First-principles data

According to PBEsol, orthorhombic CaCu$_2$SiS$_2$Se$_2$ [Fmm2] (remark: doubtful: it relaxed to a cell whose proportions differ from the given one's by over 8%) has a polycrystalline transverse sound velocity of 2.298 km/s and a Debye temperature from elastic wave velocities of 280.4 K.
At the MACE-MPA-0+D3(BJ) (machine-learned potential) level, triclinic Cd$_2$Hg$_4$Se$_5$S [P1] shows a polycrystalline transverse sound velocity of 1.233 km/s and a Debye temperature from elastic wave velocities of 135.4 K.
According to r²SCAN, tetragonal Sc$_4$HfTaCo$_6$ [I4/mmm] has a polycrystalline transverse sound velocity of 3.087 km/s and a Debye temperature from elastic wave velocities of 409.6 K.
According to r²SCAN, triclinic Sn$_4$S$_7$O [P1] has a polycrystalline transverse sound velocity of 1.655 km/s and a Debye temperature from elastic wave velocities of 180.7 K.
According to PET-OMat-S (machine-learned potential), monoclinic Pb$_6$Se$_3$S$_2$ [C2/m] has a polycrystalline transverse sound velocity of 1.404 km/s and a Debye temperature from elastic wave velocities of 150.4 K.
At the PET-MAD-S 1.6 (machine-learned potential) level, tetragonal NbRu$_4$Al$_3$ [I4$_1$/amd] shows a polycrystalline transverse sound velocity of 3.650 km/s and a Debye temperature from elastic wave velocities of 502.2 K.
According to PBEsol, orthorhombic SrCaCdAsSb [Cmc2$_1$] has a polycrystalline transverse sound velocity of 2.182 km/s and a Debye temperature from elastic wave velocities of 236.4 K.
At the PBEsol level, rhombohedral Sr$_3$CaRh$_6$Mg$_2$ [R3m] shows a polycrystalline transverse sound velocity of 2.063 km/s and a Debye temperature from elastic wave velocities of 258.1 K.
At the r²SCAN level, tetragonal Y$_3$Co$_2$Zn [P4/mmm] shows a polycrystalline transverse sound velocity of 2.548 km/s and a Debye temperature from elastic wave velocities of 307.2 K.
At the PET-OMat-S (machine-learned potential) level, NbPd6Cu [Cmmm] (Cmmm order) shows a polycrystalline transverse sound velocity of 2.400 km/s and a Debye temperature from elastic wave velocities of 323.8 K.